| formula | space group | functional | calculated energy band gap [eV] |
|---|---|---|---|
| C$_{14}$H$_{20}$O$_{4}$ | P$\bar{1}$, #2 | HSE06 | 5.9 |
| CuZnRuO$_{4}$ | Imma, #74 | HSE06 | 1.1 |